Within PBE+D3(BJ), tungsten bismuth bromide (WBiBr) (space group P-6m2) is found to have a volume of the unit cell (6 atoms) of 135.7 Å³.
In4SeS (space group R-3m) was studied in GGA-PBEsol, where its unit cell volume (hexagonal axes) equals 912.7 Å³, its number of formula units Z equals 6 and its volume per atom equals 25.35 Å³.